With LAK, we obtain for MgCu3B in Pm-3m, No. 221 a cell volume (Z = 1) of 64.95 Å³. Calculations on Ti3WCoAl5 in P4mm, No. 99 with DFT-PBEsol yield a unit-cell volume (Z = 1) of 146.9 Å³ and a volume per atom of 14.69 Å³. With DFT-PBEsol, we obtain for jadeite (NaAlSi2O6) in C2/c, No. 15 a volume of the unit cell (Z = 4) of 405.6 Å³. With PET-MAD-S 1.6 (machine-learned potential), we obtain for Ru3Pt in Imm2, No. 44 a volume of the unit cell (8 atoms) of 111.4 Å³ and a volume per atom of 13.93 Å³. With hybrid DFT (HSE06), we obtain for Rb2KNaTc2O3(PO4)2 in R3, No. 146 a cell volume (hexagonal axes) of 896.6 Å³ and a number of formula units Z of 3. Calculations on cubic perovskite SZO with optB88-vdW yield a unit cell volume (Z = 1) of 72.73 Å³. Calculations on CaMgPH in P6_3mc, No. 186 with MS-B86bl yield a cell volume (Z = 2) of 154.2 Å³ and a volume per atom of 19.28 Å³. With DFT-PBE, we obtain for Nd6Ni13Al4 in Im-3m, No. 229 a unit cell volume of 766.8 Å³ and a number of formula units Z of 2. Calculations on NaNH2 in Amm2 with r2SCAN+D3 yield a unit cell volume of 70.08 Å³ and a number of formula units Z of 2. With r2SCAN+D3(BJ)-ATM, we obtain for Sc2O in I4_1/amd, No. 141 a unit cell volume of 184.1 Å³, a number of formula units Z of 4 and a volume per atom of 15.34 Å³. Calculations on HgZn2S2Se in Imm2, No. 44 with DFT (r2SCAN) yield a volume of the unit cell (12 atoms) of 269.6 Å³. With DFT-PBEsol, we obtain for KBaBiZrO6 in F-43m, No. 216 a unit cell volume of 580.4 Å³ and a number of atoms in the cell of 40. With DFT (r2SCAN), we obtain for CaPb2TeO6 in P-3, No. 147 a unit-cell volume (Z = 1) of 193.1 Å³ and a volume per atom of 19.31 Å³. Calculations on TaNbCo3Ag in R3m, No. 160 with DFT (LDA) yield a cell volume V (hexagonal axes, Z = 3) of 236.4 Å³. Calculations on Ge9Si in I-4m2, No. 119 with PBE+D3(BJ) yield a cell volume of 459.8 Å³, a number of atoms in the cell of 20 and a volume per atom of 22.99 Å³. Calculations on Zr2TiVN4 in I4/mmm, No. 139 with DFT (r2SCAN) (remark: not the ground state; doubtful) yield a volume of the unit cell of 175.7 Å³, a number of formula units Z of 2 and a volume per atom of 10.98 Å³. Calculations on Th2Au3 in P4/mbm, No. 127 with DFT (r2SCAN) yield a unit cell volume (10 atoms) of 246.9 Å³. With DFT-PBE, we obtain for CeYAl2O6 in Pmc2_1, No. 26 a volume of the unit cell (Z = 2) of 215.4 Å³ and a volume per atom of 10.77 Å³. Calculations on Mg5Ta4O15 in P3c1, No. 158 with hybrid DFT (HSE06) yield a cell volume V (48 atoms) of 517.0 Å³. With DFT (r2SCAN), we obtain for MgHfO2 in P63/mmc a cell volume V (Z = 2) of 84.64 Å³ and a volume per atom of 10.58 Å³. Calculations on strontium pyrophosphate in C2/m, No. 12 with hybrid DFT (HSE06) yield a volume of the unit cell of 325.6 Å³ and a number of atoms in the cell of 22. With r2SCAN+D3(BJ), we obtain for NbZr3Se6Te2 in P3m1, No. 156 a volume of the conventional unit cell of 311.0 Å³, a number of atoms in the cell of 12 and a volume per atom of 25.91 Å³. With vdW-DF3-opt2, we obtain for CaLaCoCu in C2, No. 5 a volume of the conventional unit cell (Z = 2) of 175.3 Å³ and a volume per atom of 21.92 Å³. With hybrid DFT (HSE06), we obtain for NaAl(CO3)2 in R-3, No. 148 a unit cell volume (hexagonal axes) of 295.8 Å³, a number of atoms in the cell of 30 and a volume per atom of 9.860 Å³. With hybrid DFT (HSE06), we obtain for RhPtGe in F-43m, No. 216 a unit-cell volume of 188.5 Å³ and a number of formula units Z of 4. Calculations on TaMn4Rh in F-43m, No. 216 with hybrid DFT (HSE06) yield a unit cell volume of 286.6 Å³, a number of atoms in the cell of 24 and a volume per atom of 11.94 Å³. Calculations on CdHgSe2 in P4/mmm with MACE-MPA-0 (machine-learned potential) yield a cell volume of 96.97 Å³, a number of atoms in the cell of 4 and a volume per atom of 24.24 Å³. With DFT (r2SCAN), we obtain for V2PdAuS4 in P-3m1, No. 164 a volume of the unit cell of 131.1 Å³ and a number of formula units Z of 1. With DFT (r2SCAN), we obtain for CsAlTe2 in I4/mcm a volume of the unit cell (Z = 4) of 608.4 Å³ and a volume per atom of 38.02 Å³. With DFT-PBEsol, we obtain for SnCd3S4 in I-42m, No. 121 a unit cell volume of 424.0 Å³ and a number of atoms in the cell of 16. With r2SCAN+rVV10, we obtain for MgHgTe2 in R-3m, No. 166 a cell volume (hexagonal axes) of 326.6 Å³, a number of formula units Z of 3 and a volume per atom of 27.22 Å³. With r2SCAN+D3(BJ), we obtain for PtTiNb2S8 in P3m1 a unit-cell volume (Z = 1) of 231.5 Å³.